Compound  Space group  Theory  Density of electronic states g(E) within roughly 0.2 eV on either side of the Fermi level [states/eV per atom]
WPt₃Cu₂  P4/mmm, no. 123  DFT-PBEsol  0.576